Computed values

crystal  space group  method  unit cell volume (Z = 1) [Å³]
BiAuS₂  No. 156  PBE+D3(BJ)  105.0